DFT results

Calculations on Nb2CrPt9 [P4/mmm] with DFT (r2SCAN) yield a bandgap calculated with spin–orbit coupling (SOC) of 0.00 eV.